DFT results

[r2SCAN+rVV10] Fm-3m ScSb(100) on Ia-3d Y3Al5O12(100): shortest interatomic distance across the interface = 1.92 Å, interface dipole = 0.931 eV
[r2SCAN+rVV10] SiO2 (001) (P41212)/ferroelectric orthorhombic HfO2 (110), lattice match 2: shortest interatomic distance across the interface = 1.60 Å
[r2SCAN+rVV10] P-3m1 PtSe2(0001) on Cmcm La3TaO7(110): shortest interatomic distance across the interface = 2.71 Å, interface dipole = 0.81 eV
[r2SCAN+rVV10] ZrNi3 (10-10)/ZrSe2 (0001): shortest interatomic distance across the interface = 2.30 Å, interface dipole = -1.32 eV
[r2SCAN+rVV10] P-62m TaN(11-20) on F-43m CdS(100): shortest interatomic distance across the interface = 2.36 Å
[r2SCAN+rVV10] P63/mmc CaIn2P2(0001) on F-43m GaAs(111)A, fit 3: shortest interatomic distance across the interface = 2.66 Å
[r2SCAN+rVV10] Ag (100)/LiCl (100): shortest interatomic distance across the interface = 3.04 Å, interface dipole = 0.612 eV
[r2SCAN+rVV10] P4/mmm TiAl(101) on F-43m BAs(110): shortest interatomic distance across the interface = 2.23 Å, interface dipole = -0.39 eV
[r2SCAN+rVV10] MgCu2 (111)/hexagonal CdSe (10-10): shortest interatomic distance across the interface = 2.44 Å, interface dipole = -0.259 eV
[r2SCAN+rVV10] δ-NbN (100)/Sb2S3 (100): shortest interatomic distance across the interface = 2.50 Å, interface dipole = -1.17 eV
[r2SCAN+rVV10] RuAl (110)/MgAl2O4 (110): shortest interatomic distance across the interface = 1.86 Å, interface dipole = 0.83 eV
[r2SCAN+rVV10] NbGa3 (001)/Ba2ZrO4 (001): shortest interatomic distance across the interface = 1.92 Å, interface dipole = 2.71 eV